{"formula": "Cu3Zn2Al", "sg": "Cmmm", "xc": "r2SCAN", "remark": "metallic, and in good metals electrons carry most of the heat", "B/G ratio": 2.89, "longitudinal sound velocity vL [km s⁻¹]": 5.09, "shear-wave speed cs [km s⁻¹]": 2.48, "Debye sound velocity vD [km s⁻¹]": 2.79, "Debye temperature θD [K]": 357, "lower limit of lattice thermal conductivity [W/m-K]": 1.0}
{"formula": "Rb2NaMoF6", "sg": "Fm-3m", "xc": "r2SCAN+U", "Rb phonon band center [cm⁻¹]": 78, "Na phonon band center [cm⁻¹]": 228, "Mo phonon band center [cm⁻¹]": 236, "F phonon band center [cm⁻¹]": 250}
{"formula": "CsRbHOCl (010)", "sg": "Cm", "case": "film thickness 12.9 Å", "xc": "PBEsol", "VBM depth below vacuum [eV]": 3.68}
{"formula": "CdSiAsP", "sg": "Cc", "case": "indium incorporated on the cadmium sublattice, defect formation energy minimized over growth conditions", "xc": "r2SCAN with HSE06 band edges", "ΔEf(q = +1) with the Fermi energy at the VBM [eV]": -0.53, "ΔEf(q = 0) with the Fermi energy at the VBM [eV]": 1.26, "ΔEf(q = -1) with the Fermi energy at the VBM [eV]": 3.39}
{"formula": "Y5AgCdBi", "sg": "Fmmm", "xc": "r2SCAN", "heat of formation [eV/atom]": -0.46}
{"formula": "Ca2BeGe2O7", "sg": "P-421m", "xc": "r2SCAN", "r²SCAN bandgap excluding SOC [eV]": 4.49}
{"formula": "Nd5O4(TeO3)2Cl3", "sg": "C2/m", "xc": "r2SCAN", "bulk modulus B0 [GPa]": 59}
{"formula": "In5GaP4Sb2", "sg": "P3m1", "xc": "r2SCAN", "cell volume per atom [Å^3/atom]": 27.8}
{"formula": "Rb2CaCl2I2", "sg": "I4/mmm", "xc": "PBEsol", "cell volume per atom [Å^3/atom]": 37.1}
{"formula": "V2W2C3", "sg": "Imm2", "xc": "PBEsol", "average DOS within approximately ±0.2 eV of the Fermi level [states/eV per atom]": 0.551, "VRH shear modulus G [GPa]": 192.1, "VRH Young's modulus [GPa]": 478.9, "νH": 0.247, "polycrystalline longitudinal sound velocity [km s⁻¹]": 7.077, "transverse elastic wave velocity in the polycrystal [km s⁻¹]": 4.104}
{"formula": "Sc2AsTe", "sg": "R-3m", "xc": "r2SCAN", "plasma frequency along the a axis [eV]": 4.2, "ħω_p,c [eV]": 2.6}
{"formula": "MgCoCr4O8", "sg": "F-43m", "case": "temperature: 300", "xc": "Boltzmann equation in PET-OMat, on a structure that the potential relaxed and DFT didn't", "remark": "without scattering by spins", "κ_lat along the b axis at room temperature from the phonon Boltzmann equation with a machine-learned potential [W/m-K]": 43.41, "phonon thermal conductivity along the c axis at room temperature from the BTE with an ML potential [W/m-K]": 43.41}